- La5Mg8Si8 (space group C2/m): r²SCAN volume 23.8 Å³ per atom
- Cd6MgZnS6Se2 (space group Fmm2, orthorhombic), +3.6% (010) biaxial strain: r²SCAN computed smallest direct gap 1.223 eV
- ZrSnTe4 (space group Cmc21): mBEEF (remark: doubtful: it includes the strain energy of another functional's geometry) formation energy -0.60 eV per atom
- Ca2CeHfN4 (space group P2/m): r²SCAN hole mass (at 2° from a) 0.41 m_e, hole mass (along b) 0.75 m_e, hole mass (at 2° from the normal to the ab plane) 1.6 m_e
- barium yttrium silver selenide BaYAgSe3 (space group Cmcm, orthorhombic), for T = 300 K: r²SCAN+rVV10 lattice thermal conductivity (a) 2.7 W/(m K), lattice thermal conductivity (b) 1.3 W/(m K), lattice thermal conductivity (c) 1.6 W/(m K)
- AgSbTe (space group Pnma, orthorhombic): r²SCAN formation energy -0.06 eV per atom
- MgCuGa intermetallic (space group P-62m, hexagonal): r²SCAN interband ε2 (0.5 eV) 117, interband ε2 (0.75 eV) 92, interband ε2 (1 eV) 54, interband ε2 (1.25 eV) 33, interband ε2 (1.5 eV) 24, interband ε2 (2 eV) 19
- B-Ta2O5 (space group C2/c): r²SCAN (remark: no self-trapped carrier was found) electron self-trapping energy 0.00 eV, self-trapping energy of an electron on a metal or metalloid 0.00 eV
- ordered Hg0.25Cd0.75Te (space group P-43m, cubic), conduction-band electrons: r²SCAN+SOC (remark: The undoped crystal's own electrons and holes change the coefficient by 10 μV/K or more up to 10¹⁸ per cm³ at 900 K, and the second set's often at heavier doping and lower temperature too. Those values hang on the gap, and on giving electrons and holes the same relaxation time. r2SCAN usually makes a gap too narrow. HSE06 gives these bands a gap of 0.82 eV) highest power factor over relaxation time (300 K) 0.91 ×10¹⁰ W/(m K² s), highest power factor over relaxation time (600 K) 3.5 ×10¹⁰ W/(m K² s), highest power factor over relaxation time (900 K) 7.9 ×10¹⁰ W/(m K² s)
- calcium palladium silver antimonide Ca2Pd3AgSb4 (space group P-4m2, tetragonal): r²SCAN resistivity times mean free path along worst axis 34.0 ×10⁻¹⁶ Ω m²
- LiCuInAlTe4 (space group I-4): HSE06 lattice constant a 6.220 Å, lattice constant c 12.46 Å, density 4.981 g/cm³, mean distance to the nearest neighbour 2.665 Å, mean distance from Te to its 4 nearest neighbours 2.696 Å
- Ba2RhZn intermetallic (space group R3m, rhombohedral): r²SCAN+rVV10 (remark: metallic, and in good metals electrons carry most of the heat) bulk over shear modulus 3.53, longitudinal sound speed 2.26 km/s, transverse sound speed 1.03 km/s, mean sound speed 1.16 km/s, Debye temperature 105 K, minimum lattice thermal conductivity 0.22 W/(m K)
- α-tungsten monoboride (space group I4_1/amd, tetragonal): r²SCAN states at the Fermi level 0.28 per eV per atom
- strontium silver phosphide SrAgP (space group P6_3/mmc, hexagonal), native Sr interstitial: r²SCAN with HSE06 band edges (remark: further charges may be stable) unpaired electrons (charge +2) 0.00, unpaired electrons (charge +1) 1, unpaired electrons (charge 0) 0.00
- manganese aluminum iridium oxide MnAlIrO6 (space group P-31c, trigonal): r²SCAN+U rms displacement along one axis at 0 K (Mn) 0.035 Å, rms displacement along one axis at 0 K (Al) 0.044 Å, rms displacement along one axis at 0 K (Ir) 0.024 Å, rms displacement along one axis at 0 K (O) 0.051 Å
- TaMnB (space group P-62m): r²SCAN shear modulus 215 GPa, Young's modulus 523 GPa, Poisson ratio 0.22, density 12.5 g/cm³, hydrostatic bulk modulus 306 GPa, universal anisotropy index 0.05